First-principles data

[r2SCAN] Ag3Ga4O8 (R-3m): density = 6.48 g/cm³, energy above competing phases = 85 meV/atom, cohesive energy = 4.25 eV/atom, states at Fermi level = 0.32 per eV per atom
[r2SCAN] Cu2Ti2O5 (P-1): density = 3.56 g/cm³, energy above competing phases = 98 meV/atom, cohesive energy = 5.77 eV/atom
[r2SCAN] Ca8Mg8(NO4)(AsO4)7F8 (C2): density = 3.73 g/cm³, energy above competing phases = 30 meV/atom, cohesive energy = 5.02 eV/atom
[r2SCAN] Sc2Rh4Pd2B (I4/mmm): density = 9.350 g/cm³, mean distance to the nearest neighbour = 2.234 Å, lattice constant a = 5.678 Å, lattice constant c = 7.991 Å, mean distance from the Pd site to its first shell of neighbours = 2.084 Å
[r2SCAN] Ca3As2O6 (P21/c): density = 3.54 g/cm³, energy above competing phases = -9 meV/atom, cohesive energy = 5.10 eV/atom
[r2SCAN] Hf2Zr3N4 (P-3m1): density = 9.57 g/cm³
[r2SCAN+rVV10] non-crystalline Zr-Hf-Ti-Ta-O (cation ratio Zr:Hf:Ti:Ta = 44:25:25:6) (remark: a learned potential made the glass): density = 6.291 g/cm³, Young's modulus = 132.839 GPa, mean coordination of the cations = 6.254, mean bond length = 2.079 Å, formation energy = -3.542 eV/atom
[r2SCAN] MgTa2O6 (P321): density = 7.76 g/cm³, energy above competing phases = 36 meV/atom, cohesive energy = 6.93 eV/atom